{"formula": "Ca2 Li2 O4 Sr1", "sg": "R-3m", "xc": "r2SCAN", "energy above competing phases [meV/atom]": 34}
{"formula": "Mn3SbN", "sg": "P-4m2", "xc": "r2SCAN", "energy above competing phases [meV/atom]": 30}